{"formula": "Sr2PdIn2Sn4", "sg": "I4/mmm, no. 139", "xc": "r²SCAN", "energy above the convex hull [meV/atom]": 108, "cohesive energy of the solid [eV/atom]": 3.29, "Fermi-level density of states [per eV per atom]": 0.40, "bare electronic specific heat coefficient γ [mJ/(mol K²)]": 8.55, "ρ [g/cc]": 6.67, "formation energy with SOC [eV/atom]": -0.458}
{"formula": "YbCdSn", "sg": "P-62m, no. 189", "xc": "r²SCAN", "constant-volume heat capacity at 50 K [J/(mol K)]": 44.4, "constant-volume heat capacity at 100 K [J/(mol K)]": 64.2, "constant-volume heat capacity at 200 K [J/(mol K)]": 72.0, "constant-volume heat capacity at 298 K [J/(mol K)]": 73.5, "constant-volume heat capacity at 600 K [J/(mol K)]": 74.4, "constant-volume heat capacity at 1000 K [J/(mol K)]": 74.7}
{"formula": "Hf5BN4", "sg": "I4/m, no. 87", "xc": "r²SCAN", "constant-volume heat capacity at 50 K [J/(mol K)]": 40, "constant-volume heat capacity at 100 K [J/(mol K)]": 95, "constant-volume heat capacity at 200 K [J/(mol K)]": 159, "constant-volume heat capacity at 298 K [J/(mol K)]": 196, "constant-volume heat capacity at 600 K [J/(mol K)]": 233, "constant-volume heat capacity at 1000 K [J/(mol K)]": 243}
{"formula": "FeCo7", "sg": "P-6m2, no. 187", "xc": "PBEsol+DMFT", "Sommerfeld coefficient [mJ/(mol K²)]": 117.36}
{"formula": "a-Co70P18B12", "xc": "r²SCAN", "remark": "a learned potential made the glass", "S_vib(300 K) [k_B per atom]": 3.01, "zero-point vibrational energy [meV/atom]": 48.0}
{"formula": "AuIn2 with Co substituted for 3 of the 7 Au atoms and Sb for 7 of the 14 In atoms", "xc": "r²SCAN", "remark": "it fails the test of stability", "excess volume relative to the pure elements [%]": -6.08, "heat of formation [eV/atom]": -0.0584, "signed distance to the convex hull of competing phases (negative if stable) [eV/atom]": 0.17}
{"formula": "PaFeH5", "sg": "Immm, no. 71", "xc": "r²SCAN", "energy above the convex hull [meV/atom]": 39, "cohesive energy of the solid [eV/atom]": 3.51, "Fermi-level density of states [per eV per atom]": 0.32, "bare electronic specific heat coefficient γ [mJ/(mol K²)]": 5.32, "ρ [g/cc]": 8.97, "formation energy with SOC [eV/atom]": -0.268}
{"formula": "Ca5AgAu4", "sg": "P4/mmm, no. 123", "xc": "r²SCAN", "energy above the convex hull [meV/atom]": 36, "cohesive energy of the solid [eV/atom]": 3.41, "Fermi-level density of states [per eV per atom]": 0.70, "bare electronic specific heat coefficient γ [mJ/(mol K²)]": 16.4, "ρ [g/cc]": 7.66, "formation energy with SOC [eV/atom]": -0.716}
{"formula": "Rb2CuAuBr6", "sg": "I4/mmm, no. 139", "xc": "r²SCAN+rVV10", "constant-volume heat capacity at 50 K [J/(mol K)]": 161, "constant-volume heat capacity at 100 K [J/(mol K)]": 212, "constant-volume heat capacity at 200 K [J/(mol K)]": 238, "constant-volume heat capacity at 298 K [J/(mol K)]": 244, "constant-volume heat capacity at 600 K [J/(mol K)]": 248, "constant-volume heat capacity at 1000 K [J/(mol K)]": 249}
{"formula": "Sr2CdRuO6", "sg": "C2/m, no. 12", "xc": "r²SCAN", "energy above the convex hull [meV/atom]": 21, "cohesive energy of the solid [eV/atom]": 4.78, "Fermi-level density of states [per eV per atom]": 0.56, "bare electronic specific heat coefficient γ [mJ/(mol K²)]": 13.2, "ρ [g/cc]": 5.99}
{"formula": "Mo2Al", "sg": "I4/mmm, no. 139", "xc": "PBEsol+DMFT", "Sommerfeld coefficient [mJ/(mol K²)]": 7.677}
{"formula": "RuPtP", "sg": "F-43m", "xc": "r²SCAN", "softest optical mode frequency at q = 0 (negative if unstable) [cm-1]": 215.1, "mean linear expansion coefficient α at 300 K [ppm/K]": 7.936, "Grüneisen constant γ at 300 K": 2.308, "heat capacity at constant pressure (300 K) [J/(mol K)]": 69.63, "absolute entropy at 298.15 K [J/(mol K)]": 87.03}
{"formula": "RbFeRhAs2", "sg": "I-4m2, no. 119", "xc": "r²SCAN", "energy above the convex hull [meV/atom]": 49, "cohesive energy of the solid [eV/atom]": 3.82, "Fermi-level density of states [per eV per atom]": 0.03, "bare electronic specific heat coefficient γ [mJ/(mol K²)]": 0.40, "ρ [g/cc]": 5.78}
{"formula": "Mg2ZnN2", "sg": "I4/mmm, no. 139", "xc": "r²SCAN, quasi-harmonic to first order, at constant pressure, with the electrons' part, if any", "r2SCAN-calculated heat capacity Cp at 300 K [J/(mol K)]": 99.0}
{"formula": "RbTl3Mn2Cl9", "sg": "P-3m1, no. 164", "xc": "r²SCAN+U+rVV10", "energy above the convex hull [meV/atom]": 86, "Fermi-level density of states [per eV per atom]": 0.15, "bare electronic specific heat coefficient γ [mJ/(mol K²)]": 5.2, "ρ [g/cc]": 4.22, "formation energy with SOC [eV/atom]": -1.373}
{"formula": "Ni7Cu2", "sg": "P-31m, no. 162", "case": "under 12 GPa pressure", "xc": "PBEsol+DMFT", "Sommerfeld coefficient [mJ/(mol K²)]": 108.00}
{"formula": "YUPt6", "sg": "P4/mmm, no. 123", "xc": "r²SCAN", "energy above the convex hull [meV/atom]": 0.0, "cohesive energy of the solid [eV/atom]": 6.45, "Fermi-level density of states [per eV per atom]": 0.62, "bare electronic specific heat coefficient γ [mJ/(mol K²)]": 11.68, "ρ [g/cc]": 17.78, "formation energy with SOC [eV/atom]": -0.970}
{"formula": "Ti3MnN", "sg": "Cmcm, no. 63", "xc": "r²SCAN", "energy above the convex hull [meV/atom]": 61, "cohesive energy of the solid [eV/atom]": 5.28, "Fermi-level density of states [per eV per atom]": 0.59, "bare electronic specific heat coefficient γ [mJ/(mol K²)]": 6.95, "ρ [g/cc]": 5.16}
{"formula": "Ag2ZnSnTe4", "sg": "I-4, no. 82", "xc": "r²SCAN+rVV10", "constant-volume heat capacity at 50 K [J/(mol K)]": 102.4, "constant-volume heat capacity at 100 K [J/(mol K)]": 159.2, "constant-volume heat capacity at 200 K [J/(mol K)]": 188.0, "constant-volume heat capacity at 298 K [J/(mol K)]": 194.4, "constant-volume heat capacity at 600 K [J/(mol K)]": 198.4, "constant-volume heat capacity at 1000 K [J/(mol K)]": 199.2}
{"formula": "Rh3Ga", "sg": "I4/mmm, no. 139", "case": "(100)-oriented surface, 3.8 Å thick layer", "xc": "PBEsol+DMFT", "Sommerfeld coefficient [mJ/(mol K²)]": 19.176}
{"formula": "PdAu3Ga2", "sg": "C2/m", "xc": "r²SCAN", "energy above the convex hull [meV/atom]": 72, "cohesive energy of the solid [eV/atom]": 3.57, "Fermi-level density of states [per eV per atom]": 0.26, "bare electronic specific heat coefficient γ [mJ/(mol K²)]": 3.72, "ρ [g/cc]": 13.89, "formation energy with SOC [eV/atom]": -0.228}
{"formula": "SrHfCoAs2", "sg": "I-4m2, no. 119", "xc": "PBEsol+DMFT", "Sommerfeld coefficient [mJ/(mol K²)]": 15.565}
{"formula": "Sr2CuCrO3S", "sg": "P4/nmm, no. 129", "xc": "r²SCAN", "vibrational entropy S_vib at T = 50 K [J/(mol K)]": 17.6, "vibrational entropy S_vib at T = 100 K [J/(mol K)]": 62.4, "vibrational entropy S_vib at T = 200 K [J/(mol K)]": 146.4, "vibrational entropy S_vib at T = 298 K [J/(mol K)]": 210.4, "vibrational entropy S_vib at T = 600 K [J/(mol K)]": 337.6, "vibrational entropy S_vib at T = 1000 K [J/(mol K)]": 436.8}
{"formula": "Au7In3 with 7 of 18 In atoms replaced by Ga", "xc": "r²SCAN", "remark": "it fails the test of stability", "excess volume relative to the pure elements [%]": -3.45, "heat of formation [eV/atom]": -0.1413, "signed distance to the convex hull of competing phases (negative if stable) [eV/atom]": 0.0142}
{"formula": "CoAlB", "sg": "Pnma", "xc": "PET-MAD, harmonic, on a structure that the potential relaxed and DFT didn't", "MLIP ratio of the top to the bottom of the first phonon gap (1 if gapless)": 1.13, "vibrational zero-point energy calculated with a machine learning force field [meV/atom]": 66.8, "vibrational entropy at 298 K from a machine-learning potential [J/(mol K)]": 50.4}
{"formula": "BaCuN", "sg": "C2/c", "xc": "r²SCAN", "energy above the convex hull [meV/atom]": 0.0, "cohesive energy of the solid [eV/atom]": 4.06, "Fermi-level density of states [per eV per atom]": 0.02, "bare electronic specific heat coefficient γ [mJ/(mol K²)]": 0.18, "ρ [g/cc]": 5.76}
{"formula": "Al2STe2", "sg": "Imm2, no. 44", "xc": "GGA-PBEsol", "softest optical mode frequency at q = 0 (negative if unstable) [cm-1]": 70.55, "average ε∞": 7.082, "mean linear expansion coefficient α at 300 K [ppm/K]": 8.912, "Grüneisen constant γ at 300 K": 0.458, "heat capacity at constant pressure (300 K) [J/(mol K)]": 113.15, "absolute entropy at 298.15 K [J/(mol K)]": 171.30}
{"formula": "Zr6NiSn2", "sg": "P-62m, no. 189", "xc": "PBEsol+DMFT", "Sommerfeld coefficient [mJ/(mol K²)]": 20.556}
{"formula": "zinc-blende AlAs", "sg": "F-43m", "xc": "first-order quasi-harmonic phonons in HSE06 (with r²SCAN's k-mesh correction)", "mean linear thermal expansivity αV/3 at 300 K from HSE06 [ppm/K]": 4.0, "HSE06 mean CLTE, 300 K to 1000 K [ppm/K]": 4.8, "thermodynamic Grüneisen parameter at 300 K calculated with the HSE06 hybrid functional": 0.57, "HSE06 thermal pressure coefficient at 300 K [MPa/K]": 0.91, "Reuss bulk modulus BR at 300 K (HSE06) [GPa]": 74.2, "isobaric molar heat capacity at 300 K using the HSE06 hybrid functional [J/(mol K)]": 44.0, "experiment": "linear thermal expansion coefficient 5.2 10⁻⁶/K (300 K), Grüneisen parameter 0.66 (high-temperature value, thermal expansion), bulk modulus 74 GPa (zincblende), heat capacity 45.8 J/(mol K) (298.15 K)"}
{"formula": "NiAu5Ga2Bi2", "sg": "P3m1, no. 156", "xc": "PBEsol+DMFT", "Sommerfeld coefficient [mJ/(mol K²)]": 10.83}
{"formula": "YFe6Ge6", "sg": "P6/mmm, no. 191", "xc": "r²SCAN", "energy above the convex hull [meV/atom]": 4, "cohesive energy of the solid [eV/atom]": 4.47, "Fermi-level density of states [per eV per atom]": 0.41, "bare electronic specific heat coefficient γ [mJ/(mol K²)]": 12.5, "ρ [g/cc]": 7.68}
{"formula": "TaCu5", "sg": "P4/mmm", "xc": "r²SCAN", "energy above the convex hull [meV/atom]": 69, "cohesive energy of the solid [eV/atom]": 4.50, "Fermi-level density of states [per eV per atom]": 0.50, "bare electronic specific heat coefficient γ [mJ/(mol K²)]": 7.08, "ρ [g/cc]": 10.95, "formation energy with SOC [eV/atom]": 0.069}